DFT results

- Hf2 K1 O6 Y1 [Amm2]: MACE-MPA-0 (machine-learned potential) unit cell volume (Z = 2) 280.8 Å³